{"compound": "CsAuO2", "space_group": "Pnma", "method": "DFT-PBE", "magnetic moment per formula unit [μB]": 0.00}
{"compound": "BaMo3Te3", "space_group": "P63/m", "method": "DFT-r2SCAN", "magnetic moment per formula unit [μB]": 0.00}